We ran DFT (PBEsol) on In₂Ga₂PSb₃ (No. 156) and found that its cell volume V is 234.7 Å³ and its number of formula units Z is 1.
We ran DFT (PBEsol) on Mg₄NiRhCo₂Sb₄ (No. 23) and found that its cell volume V is 437.5 Å³ and its number of atoms in the cell is 24.
When D1a WNi₄ is calculated with PET-OMAD-S (machine-learned potential), the cell volume V (Z = 2) is 112.8 Å³ and the volume per atom is 11.28 Å³.
When BaCaF₄ (No. 141) is calculated with PET-MAD-S 1.6 (machine-learned potential), the cell volume V is 395.5 Å³ and the number of formula units Z is 4.